{"formula": "Ga2MgCa", "sg": "#225", "xc": "PBEsol", "G_Hill [GPa]": 25.89, "E_VRH [GPa]": 65.37, "C11 [GPa]": 72.77, "C12 [GPa]": 32.50, "C44 [GPa]": 30.62, "VRH Poisson's ratio": 0.263}
{"formula": "Ag2LaZn", "sg": "#166", "xc": "PET-OMAD-S (machine-learned potential)", "G_Hill [GPa]": 19.05, "E_VRH [GPa]": 51.94, "C11 [GPa]": 103.9, "C12 [GPa]": 59.42, "C13 [GPa]": 39.86, "C33 [GPa]": 90.63}
{"formula": "Zn2Cd2S3Se", "sg": "#160", "xc": "Stillinger-Weber (force field)", "G_Hill [GPa]": 39.46, "E_VRH [GPa]": 99.84, "C11 [GPa]": 125.1, "C12 [GPa]": 44.18, "C13 [GPa]": 41.25, "C33 [GPa]": 133.9}
{"formula": "Hg2Eu", "sg": "#191", "xc": "MACE-MPA-0 (machine-learned potential)", "G_Hill [GPa]": 16.93, "E_VRH [GPa]": 43.94, "VRH Poisson's ratio": 0.297, "polycrystalline longitudinal sound velocity [km/s]": 2.317, "transverse acoustic velocity vT in polycrystalline form [km/s]": 1.244, "θD from the mean sound velocity [K]": 136.2}
{"formula": "PtCoMo2", "sg": "#139", "xc": "PET-OMat-S (machine-learned potential)", "G_Hill [GPa]": 112.3, "E_VRH [GPa]": 293.0, "C11 [GPa]": 323.8, "C12 [GPa]": 239.1, "C13 [GPa]": 182.2, "C33 [GPa]": 390.2}
{"formula": "Al4B2As5Sb", "sg": "#156", "xc": "r²SCAN", "G_Hill [GPa]": 45.59, "E_VRH [GPa]": 114.8, "C11 [GPa]": 134.8, "C12 [GPa]": 48.09, "C13 [GPa]": 40.20, "C33 [GPa]": 192.1}
{"formula": "Rb2KPdF6", "sg": "I4/m", "xc": "PET-MAD-S 1.6 (machine-learned potential)", "G_Hill [GPa]": 14.82, "E_VRH [GPa]": 39.41, "C11 [GPa]": 54.02, "C12 [GPa]": 29.69, "C13 [GPa]": 25.82, "C33 [GPa]": 79.93}
{"formula": "WMo2Si2C5", "sg": "R3m", "xc": "PET-OMAD-S (machine-learned potential)", "G_Hill [GPa]": 70.97, "E_VRH [GPa]": 192.7, "C11 [GPa]": 319.5, "C12 [GPa]": 152.0, "C13 [GPa]": 165.2, "C33 [GPa]": 452.6}
{"formula": "In3Al3Ni2Co4", "sg": "#139", "xc": "PET-OMat-S (machine-learned potential)", "G_Hill [GPa]": 34.93, "E_VRH [GPa]": 96.83, "highest Gamma-point phonon wavenumber of the calculated cell [1/cm]": 274.9, "enthalpy of mixing ΔH_mix from the P4/mmm end members Co2NiAl3 and Co2NiIn3 [meV atom⁻¹]": 84.34, "VRH Poisson's ratio": 0.386, "polycrystalline longitudinal sound velocity [km/s]": 4.879}
{"formula": "Au3Nb4", "sg": "#191", "xc": "PET-OMat-S (machine-learned potential)", "G_Hill [GPa]": 52.53, "E_VRH [GPa]": 143.1, "C11 [GPa]": 249.3, "C12 [GPa]": 170.3, "C13 [GPa]": 103.0, "C33 [GPa]": 309.1}
{"formula": "HgCd3SeTe3", "sg": "#160", "xc": "PET-OMAD-S (machine-learned potential)", "G_Hill [GPa]": 13.69, "E_VRH [GPa]": 37.05, "C11 [GPa]": 64.64, "C12 [GPa]": 32.64, "C13 [GPa]": 28.52, "C33 [GPa]": 69.85}
{"formula": "ZnMg3Ge2O8", "sg": "#164", "xc": "rigid-ion Morse (force field)", "G_Hill [GPa]": 36.31, "E_VRH [GPa]": 97.90, "C11 [GPa]": 133.8, "C12 [GPa]": 89.23, "C13 [GPa]": 61.39, "C33 [GPa]": 313.9}